[optB88-vdW] HfTa2SnSe8 in P2/m, neutral tantalum vacancy (V(Ta)), 36-site supercell, all Δμ = 0 relative to the elemental phases (remark: doubtful: it includes the strain energy of another functional's geometry): defect formation enthalpy ΔHf = 4.1 eV
[PBEsol] Sn2Ge3 in I41, neutral tin vacancy (V(Sn)), supercell of 30 atoms, under tin-rich conditions: defect formation enthalpy ΔHf = 1.9 eV
[r2SCAN+D3(BJ)] La2H2Cl3I in P3m1, neutral lanthanum self-interstitial (La(i)), 32-site supercell, all Δμ = 0 relative to the elemental phases (remark: doubtful: the cells may differ in a second way, such as a distortion that only some of them made, so their differences needn't come from the stated change): defect formation enthalpy ΔHf = 1.3 eV
[r2SCAN] CsNa2H2F in Immm, neutral hydrogen vacancy (V(H)), 30-site supercell, all Δμ = 0 relative to the elemental phases: defect formation enthalpy ΔHf = 1.2 eV